DFT results

Compound, Space group, Functional, Computed band gap [eV]
TaNbRh2Sn2, Pm, HSE06 hybrid DFT, 1.47